DFT results

In$_{2}$GaPSb$_{2}$ (I$\bar{4}$m2); revTPSS; volume of the conventional unit cell (12 atoms) 357.4 Å³; volume per atom 29.78 Å³
Mo (Im$\bar{3}$m); PET-OMAD-S (machine-learned potential); cell volume V (2 atoms) 30.67 Å³
Cu$_{4}$Co$_{2}$SiGeO$_{10}$ (Cm); DFT-PBEsol (remark: doubtful); cell volume 408.6 Å³; number of formula units Z 2
SrSbO$_{2}$Cl (Cmcm); rev-vdW-DF2; unit cell volume (20 atoms) 375.6 Å³
NaAgBr$_{2}$ (P4/mmm); r²SCAN+rVV10; unit cell volume (Z = 1) 97.44 Å³
WMo$_{3}$Te$_{8}$ (Imm2); optB88-vdW; volume of the conventional unit cell (24 atoms) 652.6 Å³
TlAsO$_{3}$ (R$\bar{3}$); DFT (r2SCAN); unit cell volume (hexagonal axes, 30 atoms) 504.9 Å³
Cr$_{5}$B$_{3}$ (I4/mcm); DFT (r2SCAN); volume of the unit cell 288.6 Å³; number of formula units Z 4